Calculated properties

Task: estimate the DFT-LDA result for CSi3 [P-6m2] (+1.5% biaxial strain in the (0001) plane).
Answer: density of states within about 0.2 eV of the Fermi level 0.140 states/eV per atom

Q: What does vdW-DF3-opt1 give for rhombohedral Ag₃CuSe₂ [R32]?
A: The density of states within about 0.2 eV of the Fermi level is 0.062 states/eV per atom.

Task: estimate the SOGGA result for tetragonal Mo₂Ni [I4/mcm] (+0.8% biaxial strain in the (001) plane).
Answer: density of states within about 0.2 eV of the Fermi level 1.047 states/eV per atom, energy relative to the unstrained cell 2.193 meV/atom and mean in-plane stress, positive in tension 3.435 GPa

Q: What does DFT-LDA give for cubic Ca₃ZnO [Pm3̄m] (+2% biaxial strain in the (110) plane, other dimensions held)?
A: The density of states within about 0.2 eV of the Fermi level is 0.718 states/eV per atom, the energy relative to the unstrained cell is 6.493 meV/atom and the mean in-plane stress, positive in tension is 2.535 GPa.

Q: What does DFT (PBEsol) give for PtCuGaAl [F-43m]?
A: The density of states within about 0.2 eV of the Fermi level is 0.241 states/eV per atom, the mean Fermi velocity is 10.71 10⁵ m/s, the elastic constant C11 is 155.3 GPa, the elastic constant C12 is 166.8 GPa and the elastic constant C44 is 64.42 GPa.

Task: estimate the HSE06 hybrid DFT result for trigonal FeCo₈Ni₃ (101̄0) [P3̄1m] (11.1 Å film) (remark: doubtful: the run may have ended in a false, metastable or unconverged electronic or spin state).
Answer: density of states within about 0.2 eV of the Fermi level 0.214 states/eV per atom and spin polarisation near the Fermi level -5.12 %

Q: What does HSE06 hybrid DFT give for hexagonal VZnGa [P6₃/mmc] (at 6 GPa)?
A: The density of states within about 0.2 eV of the Fermi level is 0.402 states/eV per atom, the spin polarisation near the Fermi level is -34.24 % and the largest spin moment on one atom is 2.172 μB.

Task: estimate the DFT (PBEsol) result for trigonal Ta₂W₂MoN₅ [P3m1] (+2.4% uniaxial strain along [0001]).
Answer: density of states within about 0.2 eV of the Fermi level 0.415 states/eV per atom, energy relative to the unstrained cell 10.75 meV/atom and uniaxial stress, positive in tension 14.51 GPa

Task: estimate the HSE06 hybrid DFT result for rhombohedral Ni₃C [R3̄c] (-1.2% biaxial strain in the (0001) plane).
Answer: density of states within about 0.2 eV of the Fermi level 0.380 states/eV per atom, energy relative to the unstrained cell 2.525 meV/atom and mean in-plane stress, positive in tension -3.719 GPa

Q: What does r2SCAN meta-GGA give for trigonal MoNi₂P₂ [P3̄m1] (remark: doubtful: the average over energy may be far from the value at the Fermi level itself, and can even change the other way)?
A: The density of states within about 0.2 eV of the Fermi level is 0.286 states/eV per atom.

Q: What does HSE06 hybrid DFT give for tetragonal Y₃Ru₂In [P4/mmm] (-1% biaxial strain in the (110) plane)?
A: The density of states within about 0.2 eV of the Fermi level is 0.406 states/eV per atom, the energy relative to the unstrained cell is 1.879 meV/atom and the mean in-plane stress, positive in tension is -1.524 GPa.

Task: estimate the r²SCAN+SOC result for orthorhombic WAg (100) [Cmme] (9.4 Å film).
Answer: density of states within about 0.2 eV of the Fermi level 0.524 states/eV per atom

Task: estimate the DFT-LDA result for tetragonal Cr₂Ir₃Cu [P4/mmm].
Answer: density of states within about 0.2 eV of the Fermi level 0.910 states/eV per atom

Task: estimate the DFT (PBEsol) result for Y4Rh2Co2BC [I4/mmm] (-0.5% uniaxial strain along [001]).
Answer: density of states within about 0.2 eV of the Fermi level 0.791 states/eV per atom, spin polarisation near the Fermi level -8.34 %, largest spin moment on one atom 0.244 μB, energy relative to the unstrained cell 0.472 meV/atom and uniaxial stress, positive in tension -1.469 GPa

Q: What does AM05 give for cubic ZrGe [Fm3̄m]?
A: The density of states within about 0.2 eV of the Fermi level is 0.248 states/eV per atom and the mean Fermi velocity is 4.720 10⁵ m/s.

Task: estimate the rev-vdW-DF2 result for Hf2WAl3 [R-3m].
Answer: density of states within about 0.2 eV of the Fermi level 0.618 states/eV per atom